DFT results

optPBE-vdW run on cubic TmHg in Pm-3m (remark: other calculations of this phase find no net moment) finished: total spin moment = 1.25 μB/formula unit
r2SCAN meta-GGA run on cubic MnCoCuAl in F-43m (remark: another spin order may be lower) finished: total spin moment = 4.95 μB/formula unit
r2SCAN meta-GGA run on rhombohedral LiNi3Si in R3m finished: total spin moment = 0.00 μB/formula unit
r2SCAN+rVV10 run on monoclinic Cd8Te7Cl2 in Cm finished: total spin moment = 0.00 μB/formula unit
r2SCAN+rVV10 run on tetragonal Rb2HgGeTe4 in I-42m finished: total spin moment = 0.00 μB/formula unit
PBE+U run on orthorhombic RbCoVO4 in Pna21 finished: total spin moment = 0.00 μB/formula unit
r2SCAN+U run on rhombohedral VMoO3 in R3c finished: total spin moment = 0.00 μB/formula unit
DFT-LDA run on perovskite potassium cobalt trifluoride in Pm-3m (remark: in its own antiferromagnetic order) finished: total spin moment = 0.00 μB/formula unit
rev-vdW-DF2 run on hexagonal ZrNi6Zn in P-6m2 finished: total spin moment = 0.23 μB/formula unit
DFT (PBEsol) run on tetragonal TaOs2 in I41/amd finished: total spin moment = 0.00 μB/formula unit
r2SCAN meta-GGA run on orthorhombic Ti2Mn2FeAl in Cmcm finished: total spin moment = 4.91 μB/formula unit
r2SCAN meta-GGA run on LaMg2P2 in P-3m1 finished: total spin moment = 0.00 μB/formula unit
r2SCAN+rVV10 run on xenotime YPO4 in I41/amd finished: total spin moment = 0.00 μB/formula unit
r2SCAN+rVV10 run on tetragonal Th3ON2Te3 in I4/mmm finished: total spin moment = 0.00 μB/formula unit
r2SCAN+rVV10 run on hexagonal BaIn2Sb2 in P63/mmc finished: total spin moment = 0.00 μB/formula unit
r2SCAN meta-GGA run on Rb3CoF5 in P4/mbm (remark: another spin order may be lower) finished: total spin moment = 3.01 μB/formula unit
r2SCAN+rVV10 run on orthorhombic GaVI2Br in Cmcm finished: total spin moment = 0.00 μB/formula unit
r2SCAN+rVV10 run on orthorhombic Ag3ReBr8 in C222 finished: total spin moment = 0.00 μB/formula unit
r2SCAN+rVV10 run on rhombohedral MnCuF6 in R-3 (remark: not the ground state) finished: total spin moment = 4.0 μB/formula unit
r2SCAN meta-GGA run on ZrIr2Be2 in I4/mmm finished: total spin moment = 0.00 μB/formula unit
r2SCAN meta-GGA run on TiTaC2 in P4/mmm finished: total spin moment = 0.00 μB/formula unit
r2SCAN meta-GGA run on monoclinic rubidium indium pyrophosphate in P21/c finished: total spin moment = 0.00 μB/formula unit
r2SCAN meta-GGA run on cubic Rb2MnGeCl6 in Fm-3m finished: total spin moment = 0.00 μB/formula unit
DFT (PBE) run on TiCo3O6 in R3 finished: total spin moment = 2.98 μB/formula unit
r2SCAN meta-GGA run on tetragonal Pb2IrO6 in P42/mnm (remark: the magnetic order is undecided) finished: total spin moment = 1.11 μB/formula unit
DFT (PBEsol) run on hexagonal CoCu in P-6m2 finished: total spin moment = 1.63 μB/formula unit
r2SCAN meta-GGA run on ZrIrSi in Pnma finished: total spin moment = 0.00 μB/formula unit
r2SCAN meta-GGA run on Dy3NiSn3 in C2/m (remark: 4f moments left out) finished: total spin moment = 0.00 μB/formula unit
r2SCAN meta-GGA run on orthorhombic BaHfV2O7 in Imma (remark: another spin order may be lower) finished: total spin moment = 2.00 μB/formula unit
rev-vdW-DF2 run on monoclinic ScGa7Se20 in Cm finished: total spin moment = 0.00 μB/formula unit
optB86b-vdW run on tetragonal silver tetrachloroaurate in I-4 finished: total spin moment = 0.00 μB/formula unit
r2SCAN+rVV10 run on Cs5Lu3Cr2S10 in R-3m (remark: the magnetic order is undecided) finished: total spin moment = 6.0 μB/formula unit